DFT results

compound & symmetry & theory & result \\
\hline
MgBaAsF & P4/nmm & r2SCAN & cell volume V (8 atoms) 185.2 Å³; volume per atom 23.14 Å³ \\
Ta4Sn2MnLi2S9 & R3m & r2SCAN+rVV10 & cell volume V (hexagonal axes, 54 atoms) 986.6 Å³ \\